Computed values

Q: What does DFT-HSE06 give for tetragonal Fe3 Hf4 Rh1 in P4/mmm (remark: doubtful)?
A: The conventional cell volume is 138.0 Å³ and the number of formula units Z is 1.

Q: What does PET-OMat-S (machine-learned potential) give for Cu3Au-type VPt$_{3}$?
A: The conventional cell volume is 60.10 Å³ and the number of atoms in the cell is 4.

Q: What does r2SCAN+rVV10 give for Ti2VTeSe4 in P1?
A: The conventional cell volume is 1381 Å³ and the number of atoms in the cell is 64.

Q: What does DFT-PBE give for orthorhombic Si4 Ta1 Ti1 Zr2 in Pmmm?
A: The conventional cell volume (Z = 1) is 133.3 Å³.

Task: estimate the DFT-r2SCAN result for NiPdGe in P4/nmm.
Answer: conventional cell volume (6 atoms) 80.94 Å³ and volume per atom 13.49 Å³

Q: What does DFT (LDA) give for rhombohedral Sb$_{2}$Te$_{3}$ (antimony tritelluride) in R$\bar{3}$m?
A: The conventional cell volume (hexagonal axes) is 470.7 Å³, the number of formula units Z is 3 and the volume per atom is 31.38 Å³.

Q: What does DFT (LDA) give for trigonal Al2 B1 Sb3 in P3m1?
A: The conventional cell volume (Z = 1) is 147.7 Å³.

Task: estimate the DFT-r2SCAN result for monoclinic Hg1 K2 Se2 in C2/m.
Answer: conventional cell volume (10 atoms) 372.9 Å³ and volume per atom 37.29 Å³

Q: What does DFT (LDA) give for tetragonal AlPS$_{4}$ (aluminum thiophosphate) in P$\bar{4}$2c?
A: The conventional cell volume (12 atoms) is 267.7 Å³.

Q: What does MACE-MPA-0 (machine-learned potential) give for BaLuCuFeO5 in P4mm (remark: not the ground state)?
A: The conventional cell volume is 121.3 Å³ and the number of formula units Z is 1.

Task: estimate the DFT-r2SCAN result for tetragonal Ti1 V3 in P4/nmm.
Answer: conventional cell volume 117.7 Å³, number of atoms in the cell 8 and volume per atom 14.71 Å³

Task: estimate the DFT-r2SCAN result for orthorhombic In5 Sb3 Te3 in Pmm2.
Answer: conventional cell volume (Z = 1) 403.8 Å³